With r2SCAN meta-GGA, we obtain for Ir3RhV2 (space group Cmmm) a field gradient Vzz (V) of -0.69 ×10²¹ V/m², a field gradient's asymmetry (V) of 0.23, a quadrupole coupling size (V) of 0.867 MHz, a highest NQR line (V) of 0.185 MHz and a field gradient Vzz (Rh) of -0.83 ×10²¹ V/m².
With r²SCAN+rVV10, we obtain for C11H10Br2O3 (space group P2_1) an energy above hull of 302 meV/atom, a cohesive energy of 4.77 eV/atom and a density of 2.19 g/cm³.